Calculated properties

compound  method  remark  result
WS2 on SnSe2  r²SCAN+rVV10  -  interlayer binding energy per unit area 15.14 meV/Å²; interfacial distance 3.461 Å; interface dipole Δ -0.002 eV
bilayer with PbBi2Te4 on top of In2Se3-up  r²SCAN+rVV10  -  interlayer binding energy per unit area 13.5 meV/Å²; interfacial distance 3.53 Å; interface dipole Δ -0.164 eV
phosphorene on Bi2Te2Se  r²SCAN+rVV10  -  interlayer binding energy per unit area 16.9 meV/Å²; interfacial distance 3.53 Å; interface dipole Δ 0.0542 eV
bilayer with MoxW1−xSe2 (x = 0.5) on top of BiITe  r²SCAN+rVV10  -  interlayer binding energy per unit area 14.08 meV/Å²; interfacial distance 3.626 Å
bilayer with Sb2Te3 on top of MoxW1−xSe2 (x = 0.5)  r²SCAN+rVV10  -  interlayer binding energy per unit area 15.89 meV/Å²; interfacial distance 3.616 Å; interface dipole Δ 0.011 eV
LaOBr on BiI3  r²SCAN+rVV10  -  interlayer binding energy per unit area 8.87 meV/Å²; interfacial distance 3.66 Å; interface dipole Δ -0.0251 eV
bilayer with SnSe2 on top of CdI2  r²SCAN+rVV10  -  interlayer binding energy per unit area 10.60 meV/Å²; interfacial distance 3.689 Å; interface dipole Δ 0.067 eV
Bi2Te2Se on ZrS3  r²SCAN+rVV10  -  interlayer binding energy per unit area 14.99 meV/Å²; interfacial distance 3.511 Å
bilayer with PtSTe on top of MoxW1−xS2 (x = 0.5)  r²SCAN+rVV10  -  interlayer binding energy per unit area 16.2 meV/Å²; interfacial distance 3.65 Å; interface dipole Δ -0.112 eV
bilayer with MgAl2Se4 on top of InSe  r²SCAN+rVV10  -  interlayer binding energy per unit area 11.4 meV/Å²; interfacial distance 3.56 Å; interface dipole Δ -0.0631 eV
bilayer with MoSTe on top of PtTeSe  r²SCAN+rVV10  unreliable, as it has next to no gap  interlayer binding energy per unit area 16.7 meV/Å²; interfacial distance 3.63 Å
bilayer with MgI2 on top of WTeS  r²SCAN+rVV10  -  interlayer binding energy per unit area 12.7 meV/Å²; interfacial distance 3.61 Å; interface dipole Δ -0.105 eV